First-principles data

trigonal Cs₃Na₂LaBr₉ (space group P3̄m1, no. 164) / HSE / theoretical band gap: 0.00 eV
tetragonal SnHg₃Se₄ (space group I4̄2m, no. 121), uniaxial strain ∥ [100]: +2% / LDA (remark: doubtful: the gap is so narrow that the bands may be crossed or inverted) / theoretical band gap: 0.11 eV
monoclinic Ca₄Mn₃AlO₁₀ (space group Pm, no. 6) / HSE / theoretical band gap: 1.69 eV
orthorhombic NiIr₅ (space group Cmmm, no. 65), under biaxial strain of +2% in the (001) plane / WC / theoretical band gap: 0.00 eV